Calculated properties

[PBEsol, with HSE06's band energies] CoLiS₂ (P3̄m1), carriers: holes: hole mobility along the highest-mobility axis (full matrix elements) = 330 cm2/V·s, hole mobility perpendicular to the c axis in a tetragonal, trigonal or hexagonal crystal = 330 cm2/V·s, mobility of holes in the c direction for tetragonal, trigonal or hexagonal symmetry = 170 cm2/V·s, weighted hole mobility μ(m*_DOS/m_e)^(3/2) = 1000 cm2/V·s, momentum relaxation time τ_m for holes = 57 fs, abs(S) at n_h = 10¹⁸ cm⁻³ (same model) = 520 uV/K
[PBEsol, with HSE06's band energies] LaHSe (P6̄m2), carriers: holes: hole mobility along the highest-mobility axis (full matrix elements) = 150 cm2/V·s, hole mobility perpendicular to the c axis in a tetragonal, trigonal or hexagonal crystal = 150 cm2/V·s, mobility of holes in the c direction for tetragonal, trigonal or hexagonal symmetry = 42 cm2/V·s, weighted hole mobility μ(m*_DOS/m_e)^(3/2) = 45 cm2/V·s, momentum relaxation time τ_m for holes = 27 fs, abs(S) at n_h = 10¹⁸ cm⁻³ (same model) = 390 uV/K
[PBEsol, with HSE06's band energies] cubic rubidium magnesium hydride, carriers: holes: hole mobility along the highest-mobility axis (full matrix elements) = 260 cm2/V·s, weighted hole mobility μ(m*_DOS/m_e)^(3/2) = 520 cm2/V·s, momentum relaxation time τ_m for holes = 100 fs, percentage of p-type resistivity from acoustic phonons = 20 %, hole DOS effective mass from the HSE06 band structure = 1.59 mₑ